Simulation summary

Compound	Symmetry	Theory	Volume of the unit cell (Z = 2) [Å³]
Nb$_2$BC	P$\bar{3}$m1	r2SCAN	93.04